Calculated properties

r²SCAN predicts that Rb₅TcO₄F₂ [Amm2] has a nearest neighbours (Tc–O) of 1.83 Å, a nearest neighbours (Rb–O) of 2.74 Å and a nearest neighbours (Rb–F) of 2.75 Å. r²SCAN gives Sr₃Mg₃In₈ [Immm] a permittivity at 633 nm (ε1) of -4.5 and a permittivity at 633 nm (ε2) of 30. HSE06 with spin–orbit coupling predicts that n-type conduction in marcasite-type ruthenium diantimonide [Pnnm] has a Seebeck coefficient at 300 K (doping 1e+18 per cm³) of -507 μV/K, a Seebeck coefficient at 300 K (doping 1e+19 per cm³) of -311 μV/K, a Seebeck coefficient at 300 K (doping 1e+20 per cm³) of -134 μV/K and a Seebeck coefficient at 300 K (doping 1e+21 per cm³) of -36 μV/K. r²SCAN+U predicts that Ba₄ZnPu₃O₁₂ [P1̄] has a field gradient Vzz (Zn) of -6.09 ×10²¹ V/m², a field gradient's asymmetry (Zn) of 0.22, a quadrupole coupling size (Zn) of 18.0 MHz and a highest NQR line (Zn) of 5.34 MHz.